cubic PbHfO3 in Pm-3m by WC => unit cell volume 69.71 Å³, number of formula units Z 1
CaMgZnGa in No. 216 by DFT-r2SCAN => unit cell volume (Z = 4) 328.8 Å³, volume per atom 20.55 Å³
caesium hexachlorotantalate in No. 216 by MS-B86bl => conventional cell volume 1407 Å³, number of atoms in the cell 32, volume per atom 43.96 Å³
TaMn2 in No. 139 by SCAN => cell volume V (Z = 2) 77.25 Å³, volume per atom 12.88 Å³
Ni7AgCuSn3 in No. 44 by DFT-r2SCAN => conventional cell volume (Z = 2) 320.4 Å³
La2LuAl3O9 in No. 65 by MACE-MPA-0 (machine-learned potential) => conventional cell volume (30 atoms) 320.4 Å³
ZrV3Se8 in No. 166 by r2SCAN+rVV10 => cell volume (hexagonal axes, 36 atoms) 805.5 Å³, volume per atom 22.37 Å³
Sc2Fe2CoRu in No. 12 by DFT-r2SCAN => conventional cell volume (12 atoms) 180.5 Å³